First-principles data

LiCaN (P4$_{2}$/mmc); r2SCAN; net magnetic moment: 0.00 μB/atom
NiCo(SeO$_{3}$)$_{2}$ (P2$_{1}$/c); r2SCAN; net magnetic moment: 0.00 μB/atom
OsPd6Pt9P2 (C2/m); r2SCAN; net magnetic moment: 0.00 μB/atom
UFeSi2 (Immm); r2SCAN (remark: the magnetic order is undecided); net magnetic moment: 0.27 μB/atom
Bi$_{2}$MgS$_{4}$ (R$\bar{3}$m); r2SCAN+rVV10; net magnetic moment: 0.00 μB/atom
Ba4PtHg3 (Im-3m); r2SCAN+rVV10; net magnetic moment: 0.00 μB/atom
Cs$_{3}$GdI$_{6}$ (P$\bar{3}$1c); PBE; net magnetic moment: 0.70 μB/atom
layered LiRhO$_{2}$ (R$\bar{3}$m); r2SCAN; net magnetic moment: 0.00 μB/atom
TlMnIO6 (P312); r2SCAN; net magnetic moment: 0.00 μB/atom
LiCaSBr (P4/nmm); r2SCAN; net magnetic moment: 0.00 μB/atom
Al$_{6}$SiP (Fm$\bar{3}$m); r2SCAN; net magnetic moment: 0.00 μB/atom
Pd$_{2}$InSb (Fm$\bar{3}$m); HSE06; net magnetic moment: 0.00 μB/atom